First-principles data

HfZrGe2O8 (Cm)
functional: HSE06+BSE
E_b^exc of the direct-exciton ground state: 0.967 eV
spectral position of the lowest-energy bright exciton: 5.115 eV
n(589 nm) with excitonic effects: 2.010

Au4Ti (I4/m), -1.5% [100] uniaxial strain
functional: MACE-MPA-0 (machine-learned potential)
softest optical mode frequency at q = 0 (negative if unstable): 59.29 cm^-1

Sn4AuCuMg2Ba4 (Imm2)
functional: PBEsol
cell volume per atom: 31.6 Å^3/atom

Al3Co8Mn4Ge (R-3m)
functional: r2SCAN
logarithmic volume derivative of the magnetic moment: 0.56
inverse volume compressibility: 199 GPa

Nb2TaSb (P4_2/mmc)
functional: r2SCAN
shortest Nb–Nb distance: 2.63 Å
shortest Ta–Ta distance: 2.65 Å
d_NN(Nb–Sb): 2.95 Å

Be3HgTe4 (P-43m)
functional: HSE06
compression modulus: 55 GPa

InZn2AgS4 (I-42m), Zn on the In site, defect formation energy minimized over growth conditions
functional: r2SCAN with HSE06 band edges
remark: further charges may be stable
defect formation energy at mid-gap: 0.26 eV

RbYTe2O6 (Pnma)
functional: r2SCAN
highest polar LO phonon frequency: 822 cm^-1